Computed values

Calculations on orthorhombic Nb5Pt3 in Cmmm with r2SCAN yield a bulk modulus of 222 GPa.

With r2SCAN and r2SCAN+rVV10, we obtain for triclinic C2H6K3O8P in P-1 an ε(0) of 4.8.

Calculations on a random solid solution of WxHf1−xS2 (x = 0.744) in R3m with r2SCAN+rVV10 (remark: The semilocal gap was 0.11 eV narrower at other k-points than at the end members' valleys, so the gap is too wide by about that) yield an average tungsten–sulfur nearest-neighbour (NN) separation of 2.42 Å and an average hafnium–sulfur nearest-neighbour (NN) separation of 2.52 Å.

With HSE06, we obtain for cubic YTiPtPd in F-43m a formation energy of -0.81 eV atom⁻¹.

With r2SCAN, we obtain for T2-MgAl2C2 in P-3m1 a vibrational Helmholtz energy A_vib at 50 K of 81 meV per atom, a vibrational Helmholtz energy A_vib at 100 K of 80 meV per atom, a vibrational Helmholtz energy A_vib at 200 K of 75 meV per atom, a vibrational Helmholtz energy A_vib at 298 K of 64 meV per atom, a vibrational Helmholtz energy A_vib at 600 K of -4 meV per atom and a vibrational Helmholtz energy A_vib at 1000 K of -147 meV per atom.

With GW (G0W0 from r2SCAN), we obtain for monoclinic Cu(C4H4N2)(SCN) in P21 a quasi-particle pole strength at the valence band top of 0.70 and a Z factor at the conduction band edge of 0.76.

Calculations on orthorhombic MgCuP in Pnma with r2SCAN yield a density of states effective mass for electrons of 0.56 mₑ, an effective conduction band density of states (300 K) of 1e+19 cm^-3, an energy separation between the two lowest conduction bands of 0.87 eV, a hole effective mass m_h* of 0.38 mₑ, a density-of-states mass m_d* for holes of 1.1 mₑ and an effective density of states in the valence band at room temperature of 2.8e+19 cm^-3.

Calculations on tetragonal Ti2Rh2BiAs in P-4m2 with HSE06 yield a lowest optical phonon frequency at Γ (imaginary shown as negative) of 97.90 1/cm.

Calculations on manganese replacing cadmium (MnCd) in cubic Cd8Te7Se in F-43m (16e site (0.13, 0.13, 0.13)) with r2SCAN+rVV10 with HSE06 band edges yield an unpaired electron count at charge 0 of 5.

With r2SCAN, we obtain for hexagonal La5Pb3P in P63/mcm a reflectance at a wavelength of 450 nm of 42 %, a reflectance at a wavelength of 550 nm of 47 %, a reflectance at a wavelength of 633 nm of 46 % and a reflectance at a wavelength of 650 nm of 46 %.

With r2SCAN, we obtain for orthorhombic BaIn2Ge in Cmcm an absorption cross section per unit volume of a small sphere in water from 400 to 700 nm of 15 μm²/μm³ and an absorption cross section per unit volume of a small sphere in water from 700 to 1350 nm of 5.0 μm²/μm³.

With r2SCAN, we obtain for monoclinic Co2GeAs(10-1) in P21/c (spin polarization neglected) an electron work function of 4.97 eV.

Calculations on tetragonal La2Rh4Sb3As in P-4m2 with r2SCAN yield a D_calc of 8.90 g/cm3.

With r2SCAN with HSE06 band edges, we obtain for zirconium replacing scandium (ZrSc) in ReO3-type scandium trifluoride (at the chemical potential limit most favorable to the defect) a defect formation energy at mid-gap of -2.38 eV.

With r2SCAN, we obtain for tetragonal Sr2Mn3As2O2 in I4/mmm a DOS at the Fermi level of 0.27 per eV per atom.

Calculations on silver at an interstitial site (Ag_i) in amorphous Al28.57Mg14.29O57.14 with HSE06 (remark: this method missed its lab check; a learned potential made the glass; often inside a band) yield a spread (1σ) across sites of the vertical defect level above E_v for charge 0 to -1 of 0.37 eV.

With r2SCAN, we obtain for Ta2VC2 in C2/m a ρλ figure of merit along the worst transport axis of 19.7 ×10⁻¹⁶ Ω m².

Calculations on the phosphorus–hydrogen complex (P_Se–H_i) in 2H-tungsten(IV) selenide in P63/mmc with HSE06 (remark: shallow levels aren't counted) yield a q (only stable state) of 0 e.

Calculations on triclinic C15H12N2O6 in P-1 with r2SCAN+rVV10 yield a hole effective mass along a direction 6° from [1−10] of 9.7 mₑ and a hole effective mass along a direction 6° from [110] of 15 mₑ.

With r2SCAN, we obtain for tetragonal Mg6ZnIn2 in P42/mnm a DOS at the Fermi level of 0.35 per eV per atom.

With r2SCAN, we obtain for orthorhombic Nb12AuAl3 in Pmmm an interband ε_2 at 3 eV of 20 and an interband ε_2 at 5 eV of 11.

With r2SCAN+rVV10 shifted to the HSE06 gap, we obtain for orthorhombic K4Ag2AsP in Amm2 a RI at 589 nm (along a) of 3.54, a n (E ∥ b, λ = 589 nm) of 2.60 and an index of refraction along c at a wavelength of 589 nm of 3.21.

With r2SCAN+U+rVV10, we obtain for tetragonal Cs4CoO4 in I-42m a cell volume per atom of 29.1 Å³ per atom.

Calculations on cubic IrSbTe(210) in P213 with r2SCAN yield a surface formation energy of 1.32 J m-2.